DFT results

Formula, Space group, System, Theory, Remark, Result
ordered Ga₀.₇₅Al₀.₂₅P, P4̄3m, "hydrogen at an interstitial site (Hᵢ), in the growth that favours it most", r2SCAN with HSE06 band edges, -, defect formation energy of the +1 charge state for EF at the valence band edge 1.02 eV; defect formation energy of the 0 charge state for EF at the valence band edge 2.83 eV; defect formation energy of the -1 charge state for EF at the valence band edge 3.62 eV
AlTaO4, C2/m, "F on O's site, site 4i at 0.14 0 0.03, in the growth that favours it most", r2SCAN with HSE06 band edges, -, defect formation energy of the +1 charge state for EF at the valence band edge -3.60 eV; defect formation energy of the 0 charge state for EF at the valence band edge 1.21 eV; defect formation energy of the -1 charge state for EF at the valence band edge 7.56 eV
La₆MoO₁₂, R3̄, "carbon replacing oxygen (C_{O}), site 18f at 0.04 0.18 0.89, in the growth that favours it most", r2SCAN with HSE06 band edges, -, defect formation energy of the +4 charge state for EF at the valence band edge -3.85 eV; defect formation energy of the +3 charge state for EF at the valence band edge -2.77 eV; defect formation energy of the +2 charge state for EF at the valence band edge -1.30 eV; defect formation energy of the +1 charge state for EF at the valence band edge 1.25 eV; defect formation energy of the -1 charge state for EF at the valence band edge 7.20 eV; defect formation energy of the -2 charge state for EF at the valence band edge 9.04 eV
scandium tellurate (Sc₂TeO₆), P4₂/mnm, "fluorine replacing oxygen (F_{O}), site 4f at 0.29 0.29 0, in the growth that favours it most", r2SCAN with HSE06 band edges, -, defect formation energy of the +1 charge state for EF at the valence band edge -1.47 eV; defect formation energy of the 0 charge state for EF at the valence band edge 1.57 eV; defect formation energy of the -1 charge state for EF at the valence band edge 4.30 eV
AgAl₃As₂Te₂, P4̄m2, "fluorine replacing tellurium (F_{Te}), in the growth that favours it most", r2SCAN+rVV10 with HSE06 band edges, -, defect formation energy of the +1 charge state for EF at the valence band edge 1.31 eV; defect formation energy of the -1 charge state for EF at the valence band edge 2.26 eV
Cu₂CdGeTe₂Se₂, Fmm2, "hydrogen at an interstitial site (Hᵢ), in the growth that favours it most", r2SCAN+rVV10 with HSE06 band edges, -, defect formation energy of the +1 charge state for EF at the valence band edge 1.30 eV; defect formation energy of the 0 charge state for EF at the valence band edge 1.89 eV; defect formation energy of the -1 charge state for EF at the valence band edge 2.67 eV
orthorhombic iron disilicide, -, "aluminum replacing silicon (Al_{Si}), site 16g at 0.13 0.04 0.73, in the growth that favours it most", r2SCAN with HSE06 band edges, -, defect formation energy of the 0 charge state for EF at the valence band edge 0.68 eV; defect formation energy of the -1 charge state for EF at the valence band edge 0.93 eV
SrCu2O2, I41/amd, "interstitial H, in the growth that favours it most", r2SCAN with HSE06 band edges, -, defect formation energy of the +1 charge state for EF at the valence band edge 0.46 eV; defect formation energy of the 0 charge state for EF at the valence band edge 2.28 eV; defect formation energy of the -1 charge state for EF at the valence band edge 4.43 eV
Lu(SeO₃)F, P2₁/m, "chlorine replacing oxygen (Cl_{O}), site 2e at 0.08 0.25 0.47, in the growth that favours it most", r2SCAN with HSE06 band edges, -, defect formation energy of the +1 charge state for EF at the valence band edge -0.20 eV; defect formation energy of the 0 charge state for EF at the valence band edge 2.03 eV; defect formation energy of the -1 charge state for EF at the valence band edge 5.24 eV
ordered Sr₀.₇₅Ca₀.₂₅O, Cmmm, "calcium-on-strontium antisite defect (Ca_{Sr}), site 4f at 0.25 0.25 0.5, in the growth that favours it most", r2SCAN with HSE06 band edges, -, defect formation energy of the 0 charge state for EF at the valence band edge 0.08 eV
Ba₂TiOF₆, Cc, "vacancy on the barium sublattice (V_{Ba}), site 4a at 0 0.12 0, in the growth that favours it most", r2SCAN with HSE06 band edges, further charges may be stable, defect formation energy of the +2 charge state for EF at the valence band edge 2.75 eV; defect formation energy of the +1 charge state for EF at the valence band edge 3.50 eV; defect formation energy of the 0 charge state for EF at the valence band edge 4.93 eV; defect formation energy of the -1 charge state for EF at the valence band edge 6.29 eV; defect formation energy of the -2 charge state for EF at the valence band edge 8.71 eV
CuIn₂PS₂, I4̄m2, "magnesium replacing copper (Mg_{Cu}), in the growth that favours it most", r2SCAN with HSE06 band edges, -, defect formation energy of the +1 charge state for EF at the valence band edge -0.60 eV; defect formation energy of the 0 charge state for EF at the valence band edge 0.36 eV